Simulation summary

rhombohedral yttrium oxide fluoride, yttrium diffusion via vacancies, -3 charge state | HSE06 (remark: not checked against measurements) | single-hop diffusion barrier at the second-shortest hop distance of 3.80 Å: 3.23 eV
ZnO (P63mc), K migration by the interstitial mechanism, wurtzite, charge +1 | r²SCAN | (0 0 1) in-plane migration barrier: 0.37 eV | upper-bound estimate of the three-dimensional migration energy barrier: 0.88 eV
wurtzite aluminium nitride, diffusion of interstitial boron, +3 charge state | RPA+ on r²SCAN's orbitals (remark: this method missed its lab check) | activation energy for migration in the (0 0 1) plane: 1.17 eV
monoclinic hafnium dioxide, diffusion of interstitial carbon, -2 charge state | HSE06 (remark: this method missed its lab check) | activation energy for migration in the (1 0 0) plane: 2.12 eV